Simulation summary

Q: What does r2SCANh give for Cu2CdSnTe4 (I-42m)?
A: The volume of the conventional unit cell (16 atoms) is 481.7 Å³ and the volume per atom is 30.10 Å³.

Task: estimate the DFT-LDA result for VW (Fd-3m).
Answer: cell volume V (16 atoms) 223.9 Å³ and volume per atom 14.00 Å³

Task: estimate the PET-MAD-S 1.6 (machine-learned potential) result for double perovskite ScNaCs<sub>2</sub>Cl<sub>6</sub>.
Answer: unit cell volume (Z = 4) 1156 Å³

Q: What does EAM (force field) give for Cu5Al2 (R-3m)?
A: The unit cell volume (hexagonal axes) is 264.6 Å³ and the number of formula units Z is 3.

Q: What does DFT-LDA give for In<sub>3</sub>Te<sub>4</sub> (Fd-3m)?
A: The unit cell volume is 1851 Å³ and the number of formula units Z is 8.

Task: estimate the rev-vdW-DF2 result for SnSb<sub>4</sub> (R-3m).
Answer: unit-cell volume (hexagonal axes, 15 atoms) 441.9 Å³

Q: What does GGA-PBE give for Zn<sub>8</sub>YCs (C2/m)?
A: The unit-cell volume (Z = 2) is 505.6 Å³ and the volume per atom is 25.28 Å³.

Q: What does PET-MAD-S 1.6 (machine-learned potential) give for Al<sub>4</sub>CuIr (P4/mcc)?
A: The volume of the conventional unit cell is 186.5 Å³, the number of atoms in the cell is 12 and the volume per atom is 15.54 Å³.

Q: What does r²SCAN give for BiInPt<sub>2</sub> (P-6m2)?
A: The unit cell volume (4 atoms) is 86.20 Å³ and the volume per atom is 21.55 Å³.

Task: estimate the r²SCAN result for In<sub>4</sub>Cu<sub>4</sub>TeSe<sub>3</sub>S<sub>4</sub> (P1).
Answer: unit cell volume (16 atoms) 376.0 Å³ and volume per atom 23.50 Å³

Task: estimate the HSE result for Hf3Co (Cmcm).
Answer: unit-cell volume 311.2 Å³ and number of atoms in the cell 16

Task: estimate the r²SCAN result for Co<sub>3</sub>U<sub>2</sub>Si (P6<sub>3</sub>/mmc).
Answer: cell volume 168.8 Å³ and number of atoms in the cell 12

Task: estimate the MACE-MPA-0+D3(BJ) (machine-learned potential) result for Gd<sub>2</sub>O<sub>2</sub>Se (P-3m1).
Answer: unit cell volume 88.65 Å³ and number of formula units Z 1

Q: What does PET-OMAD-S (machine-learned potential) give for Sn<sub>2</sub>Mg (R32)?
A: The unit cell volume (hexagonal axes, 18 atoms) is 441.5 Å³.

Task: estimate the PET-MAD-S 1.6 (machine-learned potential) result for GeSc<sub>2</sub>Se<sub>2</sub>Te<sub>2</sub> (I-4m2).
Answer: unit cell volume (14 atoms) 374.7 Å³ and volume per atom 26.76 Å³

Task: estimate the PET-OMAD-S+D3(BJ) (machine-learned potential) result for Cd<sub>2</sub>Mg<sub>2</sub>STe<sub>3</sub> (Cm).
Answer: unit cell volume (16 atoms) 476.2 Å³